DFT results

Task: estimate the GGA-PBEsol result for Zr3Ir2RhGa3 (space group P-62m).
Answer: bulk modulus B 177 GPa

Task: estimate the Stillinger-Weber (force field) result for Hg3ZnSTe3 (space group R3m).
Answer: bulk modulus B 49 GPa

Q: What does r²SCAN give for MnPd3Al4 (space group P4/mmm)?
A: The bulk modulus B is 143 GPa.

Task: estimate the r²SCAN result for Nb2Se3 (space group P21/m).
Answer: bulk modulus B 71 GPa

Task: estimate the r²SCAN result for Zr4Al11Ge (space group Pmmm).
Answer: bulk modulus B 110 GPa

Q: What does r²SCAN give for La2MgNi2Al3 (space group Cm)?
A: The bulk modulus B is 67 GPa.

Q: What does r2SCAN+rVV10 give for SrMn2Sb2 (space group P-3m1)?
A: The bulk modulus B is 46 GPa.

Task: estimate the r²SCAN result for Ca2YGa6 (space group P6/mmm).
Answer: bulk modulus B 61 GPa

Q: What does r2SCAN+rVV10 give for Y2NpO6 (space group Immm)?
A: The bulk modulus B is 193 GPa.

Q: What does r2SCAN+rVV10 give for Ba2CaBi2 (space group P-3m1)?
A: The bulk modulus B is 28 GPa.

Q: What does vdW-DF-cx give for A15 Cr3Si?
A: The bulk modulus B is 263 GPa.

Q: What does r²SCAN give for La5In2 (space group C2/c)?
A: The bulk modulus B is 36 GPa.

Q: What does r²SCAN give for BaWO4 (space group I41/amd)?
A: The bulk modulus B is 57 GPa.
Experiment gives BaWO4 (I41/a) a bulk modulus of 57 GPa.

Task: estimate the PET-OMAD-S (machine-learned potential) result for AgIn3SbAsSe2 (space group Pm) (2:2 superlattice).
Answer: bulk modulus B 48 GPa

Q: What does r²SCAN give for TiNiRuZn (space group Pmmm)?
A: The bulk modulus B is 198 GPa.

Task: estimate the r²SCAN result for Y3Cu4B4C3 (space group I4/mmm).
Answer: bulk modulus B 151 GPa